Calculated properties

monoclinic ScIn$_{5}$S$_{4}$ (space group Pm, #6) by r2SCAN+rVV10 => density 4.90 g/cm³, energy above competing phases 50 meV/atom, cohesive energy 3.83 eV/atom, states at Fermi level 0.13 per eV per atom